| compound | symmetry | theory | result | experimental value |
|---|---|---|---|---|
| RbPuGe2Br8 | P-1, triclinic | r2SCAN+rVV10 | energy above hull 77 meV/atom; cohesive energy 3.25 eV/atom; density 4.38 g/cm³; formation energy with spin-orbit coupling -1.195 eV/atom | - |
| Au2(SeO3)2(SeO4) | Cmc2_1, orthorhombic | r2SCAN+rVV10 | energy above hull 8 meV/atom; cohesive energy 3.48 eV/atom; density 6.03 g/cm³; formation energy with spin-orbit coupling -0.539 eV/atom | - |
| Ag3VS4 | C2/c, monoclinic | r²SCAN | energy above hull 67 meV/atom; cohesive energy 3.57 eV/atom; density 4.71 g/cm³ | - |
| Ag2CdTiS4 | I-42m, tetragonal | r²SCAN | energy above hull 27 meV/atom; cohesive energy 3.70 eV/atom; density 4.49 g/cm³ | - |
| Ba2RuN2 | I4/mmm, tetragonal | r²SCAN | energy above hull 82 meV/atom; cohesive energy 4.54 eV/atom; density 5.91 g/cm³ | - |
| K2Zn2AsP | P-6m2 | r2SCAN+rVV10 | energy above hull 7 meV/atom; cohesive energy 2.55 eV/atom; density 3.52 g/cm³ | - |
| Fr3PuF7 | Cm, monoclinic | r²SCAN | energy above hull 0.0 meV/atom; density 6.39 g/cm³; formation energy with spin-orbit coupling -3.393 eV/atom | - |
| C15H9BrCl2O | P-1, triclinic | r2SCAN+rVV10 | energy above hull 230 meV/atom; cohesive energy 5.18 eV/atom; density 1.86 g/cm³ | - |
| CuCd(SeO3)2 | P2_1/c, monoclinic | r²SCAN | energy above hull 0.0 meV/atom; cohesive energy 3.67 eV/atom; density 4.99 g/cm³ | - |
| Cs3YSb2Te6 | C2/m, monoclinic | r2SCAN+rVV10 | energy above hull 17 meV/atom; cohesive energy 3.24 eV/atom; density 5.31 g/cm³; formation energy with spin-orbit coupling -0.961 eV/atom | - |
| PbCu(SO4)(OH)2 | P2_1/m, monoclinic | r2SCAN+U+rVV10 | energy above hull 0.0 meV/atom; density 5.44 g/cm³; formation energy with spin-orbit coupling -1.329 eV/atom | density 5.3 g/cm³ (linarite, specific gravity) |
| Cr(BF4)2 | C2/c, monoclinic | r2SCAN+U | energy above hull 11 meV/atom; density 2.81 g/cm³ | - |
| KTlCaCl6 | P-31c, trigonal | r2SCAN+rVV10 | energy above hull 14 meV/atom; cohesive energy 3.36 eV/atom; density 3.04 g/cm³; formation energy with spin-orbit coupling -1.861 eV/atom | - |
| K4ScPu3S8 | R-3m, rhombohedral | r2SCAN+rVV10 | energy above hull 8 meV/atom; cohesive energy 4.71 eV/atom; density 4.80 g/cm³; formation energy with spin-orbit coupling -1.974 eV/atom | - |
| C8H4N4O2Pb | C222_1, orthorhombic | r2SCAN+rVV10 | energy above hull 242 meV/atom; cohesive energy 5.36 eV/atom; density 3.00 g/cm³; formation energy with spin-orbit coupling -0.135 eV/atom | - |
| SrLaCuTe3 | Cmcm, orthorhombic | r2SCAN+rVV10 | energy above hull 39 meV/atom; cohesive energy 4.43 eV/atom; density 5.90 g/cm³; formation energy with spin-orbit coupling -1.454 eV/atom | - |
| Sc2O2IBr | C2/m, monoclinic | r2SCAN+rVV10 | energy above hull 0.0 meV/atom; cohesive energy 5.80 eV/atom; density 4.36 g/cm³; formation energy with spin-orbit coupling -2.956 eV/atom | - |
| ScPSe2S2 | P-1, triclinic | r2SCAN+rVV10 | energy above hull 6 meV/atom; cohesive energy 4.19 eV/atom; density 3.54 g/cm³ | - |
| Sr2GeSe2S2 | P21/m | r2SCAN+rVV10 | energy above hull 0.0 meV/atom; cohesive energy 4.38 eV/atom; density 4.26 g/cm³ | - |
| C12H8AgN2O4 | P2_1/c, monoclinic | r2SCAN+rVV10 | energy above hull 279 meV/atom; cohesive energy 5.24 eV/atom; density 2.19 g/cm³ | - |
| LaScTe3 | Pnma | r2SCAN+rVV10 | energy above hull 2 meV/atom; cohesive energy 4.86 eV/atom; density 5.97 g/cm³; formation energy with spin-orbit coupling -1.663 eV/atom | - |
| RbKMg2As2 | P4mm, tetragonal | r2SCAN+rVV10 | energy above hull 3 meV/atom; cohesive energy 2.76 eV/atom; density 3.27 g/cm³ | - |
| Cr2Se3 | R-3c, rhombohedral | r²SCAN | energy above hull 17 meV/atom; cohesive energy 3.73 eV/atom; density 5.65 g/cm³ | Cr2Se3 (M (monoclinic, I2/m), C2/m): density 5.8 g/cm³; Cr2Se3 (phase not stated): cohesive energy 3.47 eV per atom (heats of formation) |
| SrS2O7 | P-1, triclinic | r²SCAN | energy above hull 16 meV/atom; cohesive energy 4.68 eV/atom; density 2.32 g/cm³ | - |
| TlFeCr2O8 | C2/m, monoclinic | r2SCAN+U | energy above hull 0.0 meV/atom; density 4.38 g/cm³; formation energy with spin-orbit coupling -1.603 eV/atom | - |
| CaCu3Pt4O12 | Im-3, cubic | r²SCAN | energy above hull 38 meV/atom; density 9.46 g/cm³; formation energy with spin-orbit coupling -0.949 eV/atom; cohesive energy with spin-orbit coupling 4.37 eV/atom | - |
| ilmenite TiSnO3 | - | r2SCAN+rVV10 | energy above hull 27 meV/atom; cohesive energy 5.97 eV/atom; density 4.69 g/cm³; formation energy with spin-orbit coupling -2.582 eV/atom | - |
| NaLiCd2F6 | R3, rhombohedral | r²SCAN | energy above hull 45 meV/atom; cohesive energy 3.68 eV/atom; density 4.72 g/cm³ | - |
| Cs2RbAcBr6 | P21/c | r2SCAN+rVV10 | energy above hull 54 meV/atom; cohesive energy 3.66 eV/atom; density 4.03 g/cm³; formation energy with spin-orbit coupling -2.147 eV/atom | - |
| PN4H8At | P4/nbm, tetragonal | r2SCAN+rVV10 | energy above hull 12 meV/atom; density 2.87 g/cm³; formation energy with spin-orbit coupling -0.419 eV/atom | - |
| CaPdO3 | P2_1/m, monoclinic | r²SCAN | energy above hull 0.0 meV/atom; cohesive energy 4.63 eV/atom; density 5.72 g/cm³ | - |
| C10H24Br6Ga2P2 | P-1, triclinic | r2SCAN+rVV10 | energy above hull 3 meV/atom; cohesive energy 3.88 eV/atom; density 2.44 g/cm³ | - |